formula	symmetry	functional	result
NbCoGe	#62	PBE	total spin moment 0.00 μB per formula unit
Cs2ThCl6	#164	r²SCAN0	magnetic moment 0.00 μB/formula unit